compound & symmetry & method & remark & result \\
\hline
Nb3AlC2 & P63/mmc & MACE-MPA-0 (machine-learned potential) & - & unit cell volume (Z = 2) 163.9 Å³ \\
tetragonal InAu2La2Sb & #122 & PBE & - & unit cell volume 692.2 Å³; number of atoms in the cell 24 \\
monoclinic MnLiO2 & #13 & CHGNet 0.3.0 (machine-learned potential) & - & volume of the conventional unit cell (8 atoms) 77.67 Å³ \\
rhombohedral InNi2Ba2 & #166 & HSEsol & - & unit cell volume (hexagonal axes) 489.5 Å³; number of atoms in the cell 15; volume per atom 32.64 Å³ \\
γ′-Ni3Al & Pm-3m & PBEsol & - & cell volume (Z = 1) 43.61 Å³ \\
NbTiN & P31m & r²SCAN & - & unit cell volume 115.2 Å³; number of atoms in the cell 9; volume per atom 12.80 Å³ \\
monoclinic ZnLaSiSb & #4 & r2SCAN+rVV10 & - & cell volume V 385.3 Å³; number of atoms in the cell 16; volume per atom 24.08 Å³ \\
rhombohedral Cu2RhBa2 & #166 & PBEsol & - & unit cell volume (hexagonal axes) 448.4 Å³; number of atoms in the cell 15; volume per atom 29.89 Å³ \\
orthorhombic Ta2Sr3O7 & #63 & r²SCAN & - & unit cell volume 668.6 Å³; number of atoms in the cell 48 \\
Na2MoO4 & Fd-3m & vdW-DF3-opt2 & - & unit cell volume (56 atoms) 750.4 Å³ \\
hexagonal SnO2 & #182 & HSE06 & - & unit cell volume (Z = 4) 296.5 Å³ \\
orthorhombic Co2MnB2 & #65 & r²SCAN & - & conventional cell volume (Z = 2) 92.40 Å³ \\
cubic LaB12 & #225 & r²SCAN & - & cell volume 570.4 Å³; number of formula units Z 4; volume per atom 10.97 Å³ \\
tetragonal ZrSiTe & #129 & r2SCAN+rVV10 & - & cell volume V 134.5 Å³; number of atoms in the cell 6; volume per atom 22.41 Å³ \\
rhombohedral Ta2Te3 & #166 & r2SCAN+rVV10 & - & unit cell volume (hexagonal axes) 368.6 Å³; number of formula units Z 3 \\
monoclinic Bi4RhScBa3 & #12 & r²SCAN & - & volume of the unit cell (36 atoms) 1288 Å³; volume per atom 35.77 Å³ \\
orthorhombic Ir2RuZr3 & #65 & r²SCAN & - & unit cell volume 211.3 Å³; number of atoms in the cell 12 \\
rhombohedral TlNaTe2 & #166 & PET-OMat-S (machine-learned potential) & - & conventional cell volume (hexagonal axes) 392.0 Å³; number of atoms in the cell 12; volume per atom 32.67 Å³ \\
tetragonal AuLi5Y4La2 & #139 & SevenNet-l3i5 (machine-learned potential) & - & unit-cell volume 632.0 Å³; number of atoms in the cell 24; volume per atom 26.33 Å³ \\
orthorhombic Al2InSbAs2 & #44 & r²SCAN & - & cell volume 319.9 Å³; number of formula units Z 2 \\
orthorhombic SbPO4 & #63 & PBEsol & - & conventional cell volume 322.9 Å³; number of formula units Z 4; volume per atom 13.45 Å³ \\
CsB3Br3 & Fm-3m & PBE & - & unit-cell volume (Z = 8) 1727 Å³ \\
L21 AlFe2Mn & - & PET-OMat-S (machine-learned potential) & not the ground state & volume of the conventional unit cell (16 atoms) 183.5 Å³ \\
tetragonal Zr2Mn2CGe2 & #139 & PBEsol & - & unit cell volume 197.5 Å³; number of formula units Z 2 \\
tetragonal SnZnMn6N2 & #123 & PBEsol & - & volume of the unit cell (Z = 1) 107.5 Å³ \\
Ba7CaZr8O24 & Pm-3m & MACE-MPA-0 (machine-learned potential) & - & conventional cell volume 611.7 Å³; number of atoms in the cell 40; volume per atom 15.29 Å³ \\
monoclinic Li3Fr2I4Br & #12 & r2SCAN+D3(BJ)-ATM & - & unit-cell volume (Z = 2) 750.7 Å³ \\
orthorhombic Pd5CaAs2 & #71 & r²SCAN & - & cell volume V (Z = 2) 279.8 Å³ \\
triclinic CaAsP2 & #2 & r²SCAN & - & volume of the conventional unit cell (8 atoms) 170.4 Å³ \\
rhombohedral SnSi6Ge7 & #160 & PET-MAD-S 1.6 (machine-learned potential) & - & unit cell volume (hexagonal axes, Z = 3) 939.5 Å³ \\
cubic Ti4SiC3 & #221 & r²SCAN & - & unit cell volume 93.36 Å³; number of formula units Z 1 \\
O3-ScNaO2 & - & r²SCAN & - & cell volume (hexagonal axes, Z = 3) 139.7 Å³ \\